Simulation summary

Mg2ScO2N [I4/mmm] was studied in r2SCAN, where its smallest principal value of the conduction-band effective mass tensor equals 0.20 m0, its electron DOS mass equals 1.03 m0, its vertical energy gap from the conduction band edge to the next band up equals 3.36 eV, its minimum energy separation to the next conduction band for states near the CBM equals 2.02 eV, its energy separation between the CBM and the opposite-spin conduction band edge equals 0.00 eV and its hole effective mass in the lightest direction equals 0.25 m0.
Within r2SCAN+rVV10, AsTeI [P3m1] is found to have a smallest principal value of the conduction-band effective mass tensor of 0.47 m0, an effective electron mass mn* in the direction of largest mass of 0.75 m0, an electron DOS mass of 1.12 m0, a vertical energy gap from the conduction band edge to the next band up of 0.37 eV, a minimum energy separation to the next conduction band for states near the CBM of 0.31 eV and a hole effective mass in the lightest direction of 0.50 m0.
Within r2SCAN+rVV10, HfSe3 [P2_1/m] is found to have a smallest principal value of the conduction-band effective mass tensor of 0.13 m0, an effective electron mass mn* in the direction of largest mass of 7.91 m0, an electron DOS mass of 2.00 m0, a vertical energy gap from the conduction band edge to the next band up of 0.32 eV, a minimum energy separation to the next conduction band for states near the CBM of 0.18 eV and an energy separation between the CBM and the opposite-spin conduction band edge of 0.00 eV.